[r²SCAN+U] Sr7Mn4O13 (space group P2_1/c, no. 14): average electron effective mass = 9.40 m_e
[r²SCAN] RbPd2F5 (space group Imma, no. 74): average electron effective mass = 5.30 m_e
[LDA] C22H18O2 (space group P-1), at 4 GPa: average electron effective mass = 3.85 m_e
[r²SCAN] Sr2IrNbO6 (space group P2_1/m, no. 11): average electron effective mass = 1.10 m_e
[r²SCAN] K3La2NdO6 (space group C2/m, no. 12): average electron effective mass = 0.80 m_e
[MS2] KNaO (space group Cmce, no. 64): average electron effective mass = 0.38 m_e
[r²SCAN] Na2Tl2PtO6 (space group C2/m, no. 12): average electron effective mass = 0.57 m_e
[HSE06+D3] cinnabar (HgS) (space group P3221), +3% shear strain between [1-100] and [11-20]: average electron effective mass = 0.54 m_e [measured: unstrained HgS (β, F-43m): electron mass 0.028 m_e]
[PBEsol] ordered GaP0.8As0.2 (space group I-4m2, no. 119) (remark: doubtful): average electron effective mass = 0.29 m_e
[r²SCAN] Ba2Te3O10 (space group C2/m): average electron effective mass = 1.00 m_e
[rVV10] NbOClBr2 (space group C2, no. 5): average electron effective mass = 3.99 m_e
[PBEsol] CsH2I (space group Pmmn, no. 59): average electron effective mass = 1.12 m_e
[r²SCAN+U] hollandite-type manganese(IV) oxide: average electron effective mass = 2.10 m_e
[PBEsol] Li6Ac2AsP3 (space group Cm) (remark: doubtful): average electron effective mass = 0.26 m_e
[PBEsol] Rb2CN2 (rubidium cyanamide) (space group C2/m, no. 12): average electron effective mass = 0.61 m_e
[r²SCAN+rVV10] Ba2CaSnSe4 (space group P2/m, no. 10): average electron effective mass = 0.45 m_e
[r²SCAN+rVV10] C6H3N3O2S (space group P2_1/c, no. 14): average electron effective mass = 7.60 m_e
[r²SCAN+U+rVV10] Ni5(TeO3)4Br2 (space group C2/c, no. 15): average electron effective mass = 15.00 m_e
[r²SCAN] NaBrF2 (space group R-3m): average electron effective mass = 0.83 m_e
[r²SCAN+rVV10] Ba3EuBr8 (space group I4/mmm, no. 139): average electron effective mass = 0.66 m_e
[r²SCAN] La6CrO12 (space group R-3): average electron effective mass = 16.00 m_e
[r²SCAN+rVV10] Rb2Ba3US6 (space group C2/m, no. 12): average electron effective mass = 8.70 m_e
[r²SCAN] La2Be2O5 (space group C2/c): average electron effective mass = 2.30 m_e
[r²SCAN+rVV10] C6H6LaNO8S (space group P-1, no. 2): average electron effective mass = 8.80 m_e